DFT results

At the PBEsol+DMFT level, Zr4TiTaN6 [Amm2, orthorhombic] ((100) biaxial strain, ε∥ = +2%, ε⊥ = 0) shows a largest lasting moment of a d shell in the paramagnet of 0.070 μB, a largest instantaneous moment of a d shell of 1.424 μB and a mass enhancement of the quasiparticles of 1.040.